Li₂GeTe₃ (No. 44) by SCAN0 => unit cell volume 357.8 Å³, number of formula units Z 2
Sn₂CuAu (No. 58) by PBE => cell volume V (8 atoms) 173.3 Å³
Pb₂NaRbP₂ (No. 156) by PBEsol => unit cell volume (6 atoms) 176.7 Å³
V₂Ba₂O₇ (No. 2) by r2SCAN+U => volume of the conventional unit cell 721.6 Å³, number of formula units Z 4